Simulation summary

When Cs2CaGeTe2Se2 [Fmm2] is calculated with HSE06+D3, the unit-cell volume (32 atoms) is 1097 Å³ and the volume per atom is 34.27 Å³.
We ran r²SCAN on MgTi3N4 [C2/m] and found that its unit cell volume (16 atoms) is 152.6 Å³ and its volume per atom is 9.540 Å³.
When HfPdSi [Pnma] is calculated with PET-MAD-S 1.6 (machine-learned potential), the unit-cell volume (Z = 4) is 192.3 Å³.
We ran LDA on TiSnO [P3m1] and found that its volume of the unit cell (Z = 1) is 53.25 Å³.
We ran GGA-PBEsol on Zr2HfC3 [No. 139] and found that its volume of the unit cell (Z = 2) is 150.7 Å³.
When VPdPt [Fmm2] is calculated with PET-OMat-S (machine-learned potential), the cell volume is 699.5 Å³, the number of formula units Z is 16 and the volume per atom is 14.57 Å³.
When RhNi2Zr [No. 63] is calculated with r²SCAN, the volume of the conventional unit cell is 219.8 Å³ and the number of atoms in the cell is 16.
We ran rVV10 on W4Te3S5 [Cm] and found that its unit-cell volume is 519.7 Å³ and its number of formula units Z is 2.
When Ta2Nb2Co [I4/mmm] is calculated with r2SCAN+rVV10, the volume of the unit cell is 162.0 Å³ and the number of atoms in the cell is 10.
We ran r²SCAN on HfGe2N4 [P4122] and found that its unit cell volume (Z = 4) is 310.0 Å³.
We ran r²SCAN on Th2O3F2 [No. 65] and found that its volume of the unit cell is 430.4 Å³ and its number of formula units Z is 4.
When Al6In2AsPSb6 [No. 8] is calculated with SevenNet-0 (machine-learned potential), the unit-cell volume is 940.6 Å³ and the number of formula units Z is 2.